{"compound": "Sc2Mn3Zn3Cd", "space_group": "Cm", "method": "PBEsol", "cell volume V [Å³]": 263.8, "number of formula units Z": 2, "volume per atom [Å³]": 14.65}
{"compound": "RbGaH", "space_group": "R-3m", "method": "r2SCAN", "cell volume (hexagonal axes, Z = 6) [Å³]": 431.3}
{"compound": "InAlGa2Sb3As", "space_group": "Pm", "method": "PBEsol", "cell volume [Å³]": 229.4, "number of atoms in the cell": 8}
{"compound": "Ru5Cu2Al7", "space_group": "P4/mmm", "method": "PBEsol", "cell volume [Å³]": 183.6, "number of formula units Z": 1}
{"compound": "CoAgCu2Al6", "space_group": "P3m1", "method": "LDA", "cell volume V (Z = 1) [Å³]": 143.9}
{"compound": "LaHf2TaC2N2", "space_group": "R-3m", "method": "r2SCAN", "unit cell volume (hexagonal axes, Z = 3) [Å³]": 310.6, "volume per atom [Å³]": 12.94}
{"compound": "Pb3Au2O5F2", "space_group": "I4/mmm", "method": "SevenNet-l3i5 (machine-learned potential)", "remark": "doubtful: it relaxed to a cell whose proportions differ from the given one's by over 8%", "unit cell volume [Å³]": 392.3, "number of atoms in the cell": 24}
{"compound": "Ti3InB", "space_group": "Pm-3m", "method": "mBEEF", "unit cell volume [Å³]": 79.99, "number of atoms in the cell": 5}
{"compound": "BiTe3", "space_group": "R3m", "method": "PBE+D3(BJ)", "unit cell volume (hexagonal axes, Z = 3) [Å³]": 388.3}
{"compound": "AgIn3Sb2Te2", "space_group": "P-4m2", "method": "HSEsol", "conventional cell volume [Å³]": 267.2, "number of formula units Z": 1}
{"compound": "Pd3Sn", "space_group": "Pmmn", "method": "MACE-MPA-0 (machine-learned potential)", "unit cell volume (8 atoms) [Å³]": 131.7, "volume per atom [Å³]": 16.47}
{"compound": "Ba7Bi2SbO2", "space_group": "I4/mmm", "method": "r2SCAN+rVV10", "volume of the conventional unit cell [Å³]": 827.5, "number of formula units Z": 2}
{"compound": "CoNiGeSi3", "space_group": "R3m", "method": "SevenNet-l3i5 (machine-learned potential)", "volume of the conventional unit cell (hexagonal axes) [Å³]": 243.2, "number of formula units Z": 3}
{"compound": "C6F15P", "space_group": "R-3", "method": "HSE06+D3", "unit cell volume (hexagonal axes, 132 atoms) [Å³]": 1683, "volume per atom [Å³]": 12.75}
{"compound": "BaSmCuFeO5", "space_group": "P4mm", "method": "r2SCAN+U", "conventional cell volume (Z = 1) [Å³]": 118.2}
{"compound": "WMoN2", "space_group": "Amm2", "method": "PBEsol", "cell volume [Å³]": 159.9, "number of atoms in the cell": 16}
{"compound": "VMo4", "space_group": "C2/m", "method": "PBEsol", "unit-cell volume (10 atoms) [Å³]": 148.4}
{"compound": "K6OTe2", "space_group": "Fm-3m", "method": "SevenNet-l3i5 (machine-learned potential)", "unit cell volume [Å³]": 1234, "number of atoms in the cell": 36}
{"compound": "In4SiO8", "space_group": "C2/m", "method": "WC", "unit cell volume [Å³]": 336.7, "number of formula units Z": 2}
{"compound": "CdHfN2", "space_group": "I41/amd", "method": "r2SCAN", "unit-cell volume [Å³]": 203.5, "number of atoms in the cell": 16, "volume per atom [Å³]": 12.72}
{"compound": "FeNiP", "space_group": "P4/nmm", "method": "r2SCAN", "volume of the conventional unit cell (6 atoms) [Å³]": 68.28, "volume per atom [Å³]": 11.38}
{"compound": "ordered Ge0.75Si0.25", "space_group": "C2/m", "method": "PET-OMAD-S (machine-learned potential)", "cell volume V (16 atoms) [Å³]": 351.4, "volume per atom [Å³]": 21.96}
{"compound": "CsBaP", "space_group": "F-43m", "method": "r2SCAN", "unit cell volume (12 atoms) [Å³]": 502.7}
{"compound": "Ti3Al2", "space_group": "R-3m", "method": "EAM (force field)", "cell volume (hexagonal axes) [Å³]": 269.1, "number of formula units Z": 3, "volume per atom [Å³]": 17.94}
{"compound": "Nb3Mo3Ge2Si", "space_group": "P-62m", "method": "HSE12s", "conventional cell volume (Z = 1) [Å³]": 139.1}
{"compound": "Sb2SeTe2", "space_group": "P2/m", "method": "rVV10", "conventional cell volume (Z = 2) [Å³]": 322.4, "volume per atom [Å³]": 32.24}
{"compound": "HgHF", "space_group": "P4/nmm", "method": "r2SCAN", "cell volume (6 atoms) [Å³]": 73.50, "volume per atom [Å³]": 12.25}
{"compound": "niobia (Nb2O5)", "space_group": "Pmmn", "method": "r2SCAN+rVV10", "volume of the unit cell (14 atoms) [Å³]": 195.0}
{"compound": "HfV6Rh", "space_group": "P4/nmm", "method": "r2SCAN", "volume of the conventional unit cell [Å³]": 231.5, "number of formula units Z": 2, "volume per atom [Å³]": 14.47}
{"compound": "Cr3Si-type Ti3Pt", "method": "BLYP", "cell volume V [Å³]": 133.3, "number of atoms in the cell": 8}
{"compound": "Ga2B2N3P", "space_group": "R3m", "method": "r2SCAN", "unit cell volume (hexagonal axes, 24 atoms) [Å³]": 245.4, "volume per atom [Å³]": 10.22}
{"compound": "CsCr2F6", "space_group": "Imma", "method": "HSE06", "unit cell volume [Å³]": 589.3, "number of formula units Z": 4}